r²SCAN with HSE06 band edges predicts that Si_B in BaAl(BO3)F2 in P-62c (in the growth that favours it most) (remark: further charges may be stable) has an E_f(q = +1, E_F = E_VBM) of -3.45 eV, an E_f(q = 0, E_F = E_VBM) of 2.99 eV and an E_f(q = -1, E_F = E_VBM) of 8.80 eV.
r²SCAN with HSE06 band edges predicts that Co_Zn in BaZnAsF in P4/nmm (in the growth that favours it most) has an E_f(q = -1, E_F = E_VBM) of 1.26 eV.
r²SCAN+rVV10 with HSE06 band edges gives V_Cl in Be2Te7Cl6 in Pnnm (site 8h at 0.14 0.15 0.15, in equilibrium with the phases into which the crystal would decompose) an E_f(q = +1, E_F = E_VBM) of 0.35 eV and an E_f(q = -1, E_F = E_VBM) of 2.27 eV.
r²SCAN with HSE06 band edges predicts that Ge_Sb in CsSbF6 in R-3 (in the growth that favours it most) (remark: further charges may be stable) has an E_f(q = -1, E_F = E_VBM) of 4.81 eV.